First-principles data

When antiperovskite Y3TlC is calculated with r²SCAN, the Y–C nearest-neighbor distance is 2.46 Å and the Y–Tl nearest-neighbor distance is 3.47 Å.